{"formula": "Mg2V2O7", "sg": "C2/c", "xc": "r2SCAN", "theoretical band-gap energy [eV]": 3.51}
{"formula": "SnSe", "case": "atomically thin sheet, under an in-plane biaxial strain of +3%", "xc": "PBEsol", "ionization potential (IP) [eV]": 4.59}
{"formula": "orthorhombic SnHfS3", "sg": "Pnma", "case": "Al_Hf", "xc": "r²SCAN+rVV10 with HSE06 band edges", "(0/−) defect level above the top of the valence band [eV]": 0.02, "(0/−) defect level below the bottom of the conduction band [eV]": 1.65}
{"formula": "Co(0001) on Sc2Si2O7(111) (thortveitite structure)", "xc": "r²SCAN+rVV10", "remark": "this method failed a lab check: a work of adhesion's change between two substrates", "reversible work per unit area to separate the interface into two free surfaces [J/m2]": 1.16, "work of adhesion Wad (at most 2γ_metal) [J/m2]": 1.16, "Young contact angle θY [°]": 123}
{"formula": "cubic SnNb3", "xc": "LDA", "density of states within about 0.2 eV of the Fermi energy [states/eV per atom]": 1.452}
{"formula": "MgNiCuGa", "sg": "F-43m", "xc": "r2SCAN", "position of the reflectivity dip [nm]": 570, "reflectivity at the bottom of the spectral dip [%]": 32}
{"formula": "monoclinic WTa3B4", "sg": "Pm", "xc": "r2SCAN", "volume-specific absorption cross-section σ_abs/V of a small sphere in H₂O (400–700 nm) [μm²/μm³]": 14, "volume-specific absorption cross-section σ_abs/V of a small sphere in H₂O (700–1350 nm) [μm²/μm³]": 5.3}
{"formula": "orthorhombic Au3NaCs4", "sg": "Pmm2", "xc": "r2SCAN", "Au 5d contribution to N(EF) in states per eV per Au atom": 0.006}
{"formula": "tetragonal InCo4Y2Ge3", "sg": "P-4m2", "xc": "r2SCAN", "intraband plasma frequency [eV]": 2.04, "rms Fermi velocity ⟨v_F²⟩^(1/2) [×10⁵ m/s]": 2.19, "bulk resistivity × electron mean free path [×10⁻¹⁶ Ω m²]": 28.0, "lowest free-carrier plasma energy [eV]": 1.49, "highest plasma frequency ωp in any direction [eV]": 2.27, "electrical resistivity times electron mean free path (ρ·λ) for transport along the best axis [×10⁻¹⁶ Ω m²]": 23.3}
{"formula": "tetragonal ZnSr2N2", "sg": "I4/mmm", "case": "Zn_N", "xc": "r²SCAN with HSE06 band edges", "(+/0) defect level above the top of the valence band [eV]": 1.29, "(+/0) defect level below the bottom of the conduction band [eV]": 0.38, "(0/−) defect level above the top of the valence band [eV]": 1.56, "(0/−) defect level below the bottom of the conduction band [eV]": 0.11}
{"formula": "orthorhombic ScCuSrS3", "sg": "Cmcm", "xc": "r²SCAN + spin-orbit coupling", "remark": "The undoped crystal's own electrons and holes change the coefficient by 10 μV/K or more up to 10¹⁸ per cm³ at 900 K, and the second set's often at heavier doping and lower temperature too. Those values hang on the gap, and on giving electrons and holes the same relaxation time. r2SCAN usually makes a gap too narrow", "intrinsic S at 600 K [uV/K]": -99, "intrinsic S at 900 K [uV/K]": -105}
{"formula": "tetragonal SnIn2S", "sg": "I-42d", "xc": "PBEsol", "lowest zone-center optical phonon frequency (negative if imaginary) [cm-1]": 36.73}